{"formula": "Cd2Hg2SeS3", "sg": "C2, no. 5", "xc": "PET-MAD-S 1.6 (machine-learned potential)", "unit cell volume [Å³]": 426.0, "number of formula units Z": 2}
{"formula": "Ti3WN6 (titanium tungsten nitride)", "sg": "Cm, no. 8", "xc": "r²SCAN", "cell volume (Z = 16) [Å³]": 2070}